Calculated properties

Formula  Symmetry  Case  Functional  Mobility of electrons in the photodiode [cm²/(V s)]  Mobility of holes in the photodiode [cm²/(V s)]
orthorhombic As1 Ge1 Se1  Pnna  -  AMSET (on r²SCAN's bands)  95.5  15.6
cubic Ca1 In2 O4  Fd3̄m  -  AMSET (on r²SCAN's bands)  192.1  7.3
monoclinic Er3 S6 Sc1  P2₁/m  -  AMSET (on r²SCAN's bands)  23.0  27.9
tetragonal Ag2 Ge1 Mg1 Te4  I4̄  wavelength: 780, thickness: 2000, diameter: 20, bias: 3, gap: HSE06, bands: semilocal  AMSET (on r²SCAN's bands)  284.5  127.8
monoclinic LaPO₄  -  wavelength: 193, thickness: 1000, diameter: 30, bias: 2, gap: HSE06, bands: hse06  AMSET (on HSE06's bands)  1.2  1.6